| crystal | symmetry | method | formation energy per atom [eV per atom] |
|---|---|---|---|
| orthorhombic ScPtIn₄ | Cmcm | r²SCAN | -0.48 |
| hexagonal LuNbN₂ | P6₃/mmc | r²SCAN | -1.74 |
| hexagonal Pt₄Cu₃ | P6₃/mmc | r²SCAN | -0.15 |
| NiCo3Te8 | R-3m | r²SCAN+rVV10 | -0.17 |
| Al2GeO5 | Cmcm | HSE06 | -2.57 |
| cubic antiperovskite Sr3SiO | Pm-3m | r²SCAN+rVV10 | -1.52 |
| tetragonal La₂Ni₃CuSi₄ | P4̄m2 | r²SCAN | -0.73 |
| hexagonal BaV₂WO₆ | P6̄2m | r²SCAN | -2.66 |